First-principles data

AlMgPdPt (F-43m) by HSEsol => density of states N(E) averaged over approximately E_F ± 0.2 eV 0.305 states/eV per atom, mean Fermi velocity ⟨v_F⟩ 10.72 10⁵ m/s, shear modulus (VRH average) 33.47 GPa, Young's modulus (Voigt–Reuss–Hill average) 93.79 GPa, elastic stiffness constant C11 166.6 GPa, elastic stiffness constant C12 153.2 GPa
ordered In0.25Al0.75Sb0.5As0.5 (R3m), under biaxial strain of -0.75% in the (0001) plane by mBEEF => strain energy 1.348 meV/atom, ⟨σ_∥⟩ (tension positive) -1.020 GPa
ordered Sn0.25Si0.75 (P-3m1), under uniaxial strain of +1.5% in the [0001] direction by DFT-HSE06 => calculated minimum direct energy gap 0.693 eV
C2GeSbSc4 (P-6m2) by DFT-r2SCAN => per-atom electron population of the occupied Sc(3d) states 1.7, per-atom electron population of the occupied Ge(4s) states 1.6, germanium 4s band centre (filled states only, Fermi level at zero) -8.08 eV, per-atom electron population of the occupied Ge(4p) states 3.0, germanium 4p band centre (filled states only, Fermi level at zero) -2.07 eV, per-atom electron population of the occupied C(2p) states 3.5
R-3c Ga2O3(0001) on Pnma GeS(100) by r2SCAN+rVV10 => separation work 0.76 J/m2, shortest film–substrate distance 1.97 Å, interfacial dipole energy 0.19 eV
Au(001) on In2O3(11−20) (corundum structure) by r2SCAN+rVV10 (remark: this method failed a lab check: a work of adhesion's change between two substrates) => ideal work of separation (W_sep) 1.12 J/m2, work of adhesion (lesser of the work of separation and twice the metal surface energy) 1.12 J/m2, equilibrium wetting angle θ_eq 101 °
Hg2TeO4 (C2/c) by r2SCAN+rVV10 => Te–O nearest-neighbor distance 1.87 Å, Hg–O nearest-neighbor distance 2.12 Å
CoPrSi (P4/nmm) by DFT-r2SCAN => density of states N(E) averaged over approximately E_F ± 0.2 eV 1.017 states/eV per atom, spin polarization P close to the Fermi level 28.42 %, maximum spin magnetic moment on a single atom 2.019 μ_B
S6Ta3Tl2 (R32) by DFT-PBEsol => density of states N(E) averaged over approximately E_F ± 0.4 eV 0.272 states/eV per atom
Ba(AsF6)F (P-1), holes by HSE06 + SOC => thermopower S with 1e+18 carriers/cm³ at 600 K 735 uV/K, thermopower S with 1e+19 carriers/cm³ at 600 K 536 uV/K, thermopower S with 1e+20 carriers/cm³ at 600 K 336 uV/K, thermopower S with 1e+21 carriers/cm³ at 600 K 124 uV/K
CaGdO2 (I41/amd) by DFT-r2SCAN (remark: not an altermagnet) => spin polarisation of the current along its most favourable direction 0.00 %, largest altermagnetic band splitting 0.00 eV, avg. altermagnetic splitting ΔE_avg 0.000 eV
HgMg2N2 (I4/mmm) by PET-OMat-S (machine-learned potential) => atomic volume 13.3 Å³ per atom
Al2LaO6Y (P4/mmm), (2+2) SL by DSH => reflectance at 589 nm 10.42 %, n(589 nm) 1.954, Im(ñ) at 589 nm 0.000
Y5Se5S2 (C2/m) by r2SCAN+rVV10 => ρλ along the worst axis 251 ×10⁻¹⁶ Ω m²
MgMn4Pd15 (P4/mmm) by DFT-r2SCAN => atomic volume 14.9 Å³ per atom
Ca3GeN3 (R-3) by DFT-r2SCAN => ρ 3.45 g cm⁻³, formation energy with respect to competing phases -2 meV/atom, cohesion energy 4.48 eV atom⁻¹